Computed values

With DFT (r2SCAN), we obtain for InTi₂HfC (P4/mmm, No. 123) an electron occupation of the 5d subshell per hafnium atom of 3.1, a hafnium 5d band centre (filled states only, Fermi level at zero) of -2.78 eV, an electron occupation of the 3d subshell per titanium atom of 2.8, a titanium 3d band centre (filled states only, Fermi level at zero) of -2.03 eV, an electron occupation of the 5s subshell per indium atom of 1.1 and an indium 5s band centre (filled states only, Fermi level at zero) of -6.68 eV.

Calculations on UAc₆S₁₂ (R3̄, No. 148) with r2SCAN+rVV10 yield an electron occupation of the 3p subshell per sulfur atom of 4.5 and an occupied S 3p band center relative to the valence band maximum of -1.58 eV.

With DFT (r2SCAN), we obtain for Pt₉Mg₂Sc (P4/mmm, No. 123) an electron occupation of the 3d subshell per scandium atom of 1.9, a scandium 3d band centre (filled states only, Fermi level at zero) of -3.10 eV, an electron occupation of the 5d subshell per platinum atom of 9.0 and a platinum 5d band centre (filled states only, Fermi level at zero) of -3.33 eV.

With DFT (r2SCAN), we obtain for Sn₂Au₇Rb₄ (R3̄m, No. 166) an electron occupation of the 5p subshell per tin atom of 3.1 and a tin 5p band centre (filled states only, Fermi level at zero) of -2.87 eV.